compound; symmetry; method; remark; result
CoGa2; Fm-3m; r2SCAN; the magnetic order is undecided; total magnetic moment per formula unit 0.00 μB
β-NaVO3; Pnma; r2SCAN+rVV10; -; magnetic moment 0.00 μB per formula unit
monoclinic Co2CuNi; P21/m, No. 11; r2SCAN; another spin order may be lower; magnetic moment 4.23 μB/formula unit
orthorhombic BiO3Rb; Pnma, No. 62; r2SCAN; -; total spin moment 0.00 μB/formula unit
Ir2CoPt; P4mm; OFR2; "doubtful; other calculations of this phase find no net moment"; total magnetic moment 1.43 μB/formula unit
monoclinic RbS2Sb; C2/c, No. 15; PBE; -; net moment 0.00 μB/formula unit
TaS3; C2/m; r2SCAN+rVV10; -; total magnetic moment per formula unit 0.00 μB
LuMgAg; P-62m; r2SCAN; -; total spin moment 0.00 μB/formula unit
monoclinic Fe8Mn3O16; P2, No. 3; r2SCAN+U; -; net magnetic moment 13.00 μB/formula unit
monoclinic As4Be4LiRb3; Cm, No. 8; r2SCAN+rVV10; -; magnetic moment 0.00 μB per formula unit
monoclinic BaCoS2; P21/m, No. 11; r2SCAN; -; magnetic moment 0.00 μB/formula unit
B19 TiPt; Pmma; LAK; in its own antiferromagnetic order; total spin moment 0.00 μB/formula unit
orthorhombic FeNbTe2; Pmna, No. 53; PBEsol; the magnetic order is undecided; total spin moment 1.65 μB/formula unit
rhombohedral Co7Mo6; R-3m, No. 166; HSE06; -; total spin moment 14.62 μB per formula unit
ZrAl3-type Pd3Tl; I4/mmm; r2SCAN; -; magnetic moment per formula unit 0.00 μB
rhombohedral CuLiNi2Sc2Sn2; R3m, No. 160; r2SCAN; -; total spin moment 0.00 μB per formula unit
LiPtCrO4; P4122; r2SCAN+U; -; net moment 0.00 μB/formula unit
orthorhombic AgBaScTe3; Cmcm, No. 63; r2SCANh; -; magnetic moment 0.00 μB/formula unit
tetragonal Ba2FeO6Sr; I4/m, No. 87; HSEsol; another spin order may be lower; total magnetic moment 4.0 μB per formula unit
hexagonal RuSb2Zr6; P-62m, No. 189; r2SCAN; -; magnetic moment 0.00 μB/formula unit
orthorhombic CaMn2NP; Cmcm, No. 63; r2SCAN; -; net moment m per formula unit 0.00 μB
triclinic In2Ni2O5; P-1, No. 2; r2SCAN+U; -; magnetic moment per formula unit 0.00 μB
tetragonal Ba2Fe2H2OSe2; I4/mmm, No. 139; PBEsol; another spin order may be lower; magnetic moment 7.80 μB/formula unit
trigonal GaO8Se2Tl; P321, No. 150; r2SCAN+rVV10; -; magnetic moment 0.00 μB/formula unit